Computed values

Q: What does r²SCAN give for Ti3Rh2Ir (P4/mmm)?
A: The product of resistivity and electron mean free path along the least favourable axis is 20.3 ×10⁻¹⁶ Ω m².